Hf₂Se₃ (space group C2/m) by LDA -> unit cell volume 420.2 Å³, number of formula units Z 4
SrInGeH (space group P3m1) by SCAN+rVV10 -> unit cell volume (4 atoms) 85.73 Å³